r²SCAN gives Ba4MgSi2N6 (space group Fddd) a unit cell volume (104 atoms) of 1830 Å³ and a volume per atom of 17.60 Å³.